Calculated properties

We ran r2SCAN+U on Rb3CrF6 (space group Fm-3m) and found that its E_above_hull is 13 meV/atom and its volumetric mass density is 3.80 g/cm^3.